Tl2RaBr8 (space group C2/m) by r²SCAN+rVV10 => Tl 6s PDOS per atom integrated over occupied states 1.2, occupied Tl 6s band center relative to the valence band maximum -5.79 eV, Tl 6p PDOS per atom integrated over occupied states 1.4, Br 4p PDOS per atom integrated over occupied states 5.4, occupied Br 4p band center relative to the valence band maximum -1.21 eV
HfZrMnIr (space group F-43m) by r2SCAN => Hf 5d PDOS per atom integrated over occupied states 3.0, EF-referenced center of mass of the occupied Hf 5d partial DOS -2.99 eV, Zr 4d PDOS per atom integrated over occupied states 3.1, EF-referenced center of mass of the occupied Zr 4d partial DOS -3.00 eV, Mn 3d PDOS per atom integrated over occupied states 6.0, EF-referenced center of mass of the occupied Mn 3d partial DOS -1.45 eV
La2Au3Sn6 (space group I4mm) by r2SCAN => Sn 5s PDOS per atom integrated over occupied states 1.5, EF-referenced center of mass of the occupied Sn 5s partial DOS -7.35 eV, Sn 5p PDOS per atom integrated over occupied states 2.7, EF-referenced center of mass of the occupied Sn 5p partial DOS -2.91 eV
NaAuIn2 (space group Cmcm) by r2SCAN => Au 5d PDOS per atom integrated over occupied states 9.6, EF-referenced center of mass of the occupied Au 5d partial DOS -4.96 eV, In 5s PDOS per atom integrated over occupied states 1.3, EF-referenced center of mass of the occupied In 5s partial DOS -5.53 eV, In 5p PDOS per atom integrated over occupied states 2.2, EF-referenced center of mass of the occupied In 5p partial DOS -2.91 eV
Pd8AgTe2 (space group C2/m) by r2SCAN => Te 5p PDOS per atom integrated over occupied states 3.9, EF-referenced center of mass of the occupied Te 5p partial DOS -4.95 eV
BaMnFeAs2 (space group I-4m2) by r2SCAN => As 4s PDOS per atom integrated over occupied states 1.7, occupied As 4s band center relative to the valence band maximum -11.02 eV, As 4p PDOS per atom integrated over occupied states 4.5, occupied As 4p band center relative to the valence band maximum -2.97 eV
NpPN (space group Cmcm) by r2SCAN => N 2p PDOS per atom integrated over occupied states 3.6, EF-referenced center of mass of the occupied N 2p partial DOS -3.34 eV
Y2Au4Zn3In (space group P-4m2) by r2SCAN => In 5s PDOS per atom integrated over occupied states 1.4, EF-referenced center of mass of the occupied In 5s partial DOS -5.98 eV, In 5p PDOS per atom integrated over occupied states 2.8, EF-referenced center of mass of the occupied In 5p partial DOS -3.26 eV
BaSr4Co2N4 (space group P4/ncc) by r2SCAN => Ba 5p PDOS per atom integrated over occupied states 5.9, occupied Ba 5p band center relative to the valence band maximum -13.35 eV, Co 3d PDOS per atom integrated over occupied states 7.6, occupied Co 3d band center relative to the valence band maximum -1.71 eV, N 2p PDOS per atom integrated over occupied states 4.6, occupied N 2p band center relative to the valence band maximum -2.16 eV
RbKSnS3 (space group P-1) by r²SCAN+rVV10 => Rb 4p PDOS per atom integrated over occupied states 6.0, occupied Rb 4p band center relative to the valence band maximum -9.72 eV, K 3p PDOS per atom integrated over occupied states 6.0, occupied K 3p band center relative to the valence band maximum -12.55 eV, Sn 5s PDOS per atom integrated over occupied states 1.1, occupied Sn 5s band center relative to the valence band maximum -7.73 eV
RbCuZrS3 (space group Cmcm) by r2SCAN => Rb 4p PDOS per atom integrated over occupied states 6.0, occupied Rb 4p band center relative to the valence band maximum -11.22 eV, Cu 3d PDOS per atom integrated over occupied states 9.6, occupied Cu 3d band center relative to the valence band maximum -2.39 eV, Zr 4d PDOS per atom integrated over occupied states 2.7, S 3p PDOS per atom integrated over occupied states 4.9
Ba5In (space group P4/mmm) by r2SCAN => Ba 5p PDOS per atom integrated over occupied states 6.0, EF-referenced center of mass of the occupied Ba 5p partial DOS -14.74 eV, In 5s PDOS per atom integrated over occupied states 1.7, EF-referenced center of mass of the occupied In 5s partial DOS -5.01 eV, In 5p PDOS per atom integrated over occupied states 2.9, EF-referenced center of mass of the occupied In 5p partial DOS -0.98 eV